DFT results

* AlGeP (space group No. 156), free holes: r2SCAN + SOC (remark: The undoped crystal's own electrons and holes change the coefficient by 10 μV/K or more up to 10¹⁸ per cm³ at 900 K, and the second set's often at heavier doping and lower temperature too. Those values hang on the gap, and on giving electrons and holes the same relaxation time. r2SCAN usually makes a gap too narrow. HSE06 gives these bands a gap of 1.20 eV) maximum power factor divided by relaxation time at 300 K with a Seebeck coefficient magnitude of at least 100 μV/K 3.9 ×10¹⁰ W/(m K² s)
* MgCaBaP2 (space group No. 36), free carriers (electrons): HSE06 + SOC maximum power factor divided by relaxation time at 300 K with a Seebeck coefficient magnitude of at least 100 μV/K 3.6 ×10¹⁰ W/(m K² s), maximum power factor divided by relaxation time at 600 K with a Seebeck coefficient magnitude of at least 100 μV/K 11 ×10¹⁰ W/(m K² s), maximum power factor divided by relaxation time at 900 K with a Seebeck coefficient magnitude of at least 100 μV/K 28 ×10¹⁰ W/(m K² s)
* SnIn4S8 (space group No. 160), free holes: HSE06 + SOC max. power factor/τ (T = 300 K) 25 ×10¹⁰ W/(m K² s), max. power factor/τ (T = 600 K) 34 ×10¹⁰ W/(m K² s), max. power factor/τ (T = 900 K) 43 ×10¹⁰ W/(m K² s)
* Ge2OF4 (space group No. 9), free carriers (electrons): HSE06 + SOC max. power factor/τ (T = 300 K) 6.8 ×10¹⁰ W/(m K² s), max. power factor/τ (T = 600 K) 15 ×10¹⁰ W/(m K² s), max. power factor/τ (T = 900 K) 22 ×10¹⁰ W/(m K² s)